PtS(101) [P4$_{2}$/mmc] on top of HfZrO$_{4}$(001) [P2$_{1}$] [ferroelectric hafnia (100)] by r2SCAN+rVV10 => work of interfacial separation 0.98 J m-2, shortest interatomic distance across the interface 2.14 angstrom, interface dipole Δ 0.43 eV
Nb(110)/rock salt-type LiF(001) interface by r2SCAN+rVV10 (remark: this method failed a lab check: a work of adhesion's change between two substrates) => work of separation (WoS) 0.35 J m-2, W$_{ad}$ (capped at 2γ_metal) 0.35 J m-2, contact angle 149 deg
SnO$_{2}$(100) [P4$_{2}$/mnm] on top of Ge(110) [Fd-3m] by r2SCAN+rVV10 => work of interfacial separation 1.56 J m-2, shortest interatomic distance across the interface 1.82 angstrom, interface dipole Δ 1.07 eV
InSb(111)A [F-43m] on top of BaSi$_{2}$O$_{5}$(100) [Pnma] by r2SCAN+rVV10 => work of interfacial separation 0.50 J m-2, shortest interatomic distance across the interface 2.31 angstrom, interface dipole Δ 2.04 eV
NdSb(100) [Fm-3m] on top of LaSb(100) [Fm-3m] by r2SCAN+rVV10 => work of interfacial separation 1.40 J m-2, shortest interatomic distance across the interface 3.22 angstrom, work function of NdSb minus that of LaSb 0.0874 eV
cubic silver chloride (110) on an orthorhombic perovskite lanthanum chromite (100) substrate by r2SCAN+rVV10 => work of interfacial separation 1.34 J m-2, shortest interatomic distance across the interface 2.12 angstrom, interface dipole Δ -0.234 eV
P63/mmc Hf2S(10-10) on Fm-3m TaN(100) by r2SCAN+rVV10 => work of interfacial separation 2.36 J m-2, shortest interatomic distance across the interface 2.25 angstrom, work function of Hf$_{2}$S minus that of TaN 1.20 eV
orthorhombic silver(III) oxide (110) with a tetragonal potassium tetrachloroplatinate (100) overlayer by r2SCAN+rVV10 => work of interfacial separation 0.51 J m-2, shortest interatomic distance across the interface 2.53 angstrom, interface dipole Δ -2.62 eV
TiN(100) [Fm-3m] on top of AgInO$_{2}$(01-12) [R-3m] by r2SCAN+rVV10 (remark: this method failed a lab check: work of separation) => work of interfacial separation 1.42 J m-2
La$_{2}$O$_{2}$S(01-11) [P-3m1] on top of SnO$_{2}$(100) [P4$_{2}$/mnm] by r2SCAN+rVV10 => work of interfacial separation 0.878 J m-2, shortest interatomic distance across the interface 2.02 angstrom, interface dipole Δ -1.26 eV
Pm-3m LaMg(111) on Fm-3m HfO2(111) by r2SCAN+rVV10 (remark: this method failed a lab check: work of separation) => work of interfacial separation 1.28 J m-2
Ru$_{4}$Si$_{3}$(010) [Pnma] on top of Cu(100) [Fm-3m], lattice match 4 by r2SCAN+rVV10 => work of interfacial separation 3.64 J m-2, shortest interatomic distance across the interface 2.41 angstrom, work function of Ru$_{4}$Si$_{3}$ minus that of Cu 0.236 eV
MoSi$_{2}$(001) [I4/mmm] on top of La$_{2}$SiO$_{5}$(010) [P2$_{1}$/c] by r2SCAN+rVV10 (remark: this method failed a lab check: work of separation) => work of interfacial separation 1.26 J m-2
Al$_{3}$Sc(111)/K-ended cubic perovskite-type KMgF$_{3}$(001) interface by r2SCAN+rVV10 (remark: the interface didn't stay intact; this method failed a lab check: a work of adhesion's change between two substrates) => work of separation (WoS) 0.37 J m-2, W$_{ad}$ (capped at 2γ_metal) 0.37 J m-2, contact angle 139 deg
SrRuO$_{3}$(010) [Pnma] on top of InGaP$_{2}$(001) [P-4m2] [zincblende (100)] by r2SCAN+rVV10 (remark: this method failed a lab check: work of separation) => work of interfacial separation 2.04 J m-2
P42/mnm IrO2(100) on I4mm BaSrTi2O6(100) [perovskite (110)] by r2SCAN+rVV10 (remark: this method failed a lab check: work of separation) => work of interfacial separation 2.66 J m-2